Computed values

formula	case	functional	mean width of the phonons, as a share of their frequency, at 300 K by the Boltzmann equation in r2SCAN+U [%]	share of the lattice thermal conductivity that is tunnelling between modes at 300 K by the Boltzmann equation in r2SCAN+U [%]
nickel orthosilicate spinel	temperature: 300	Boltzmann equation in r²SCAN+U	1.00	2.00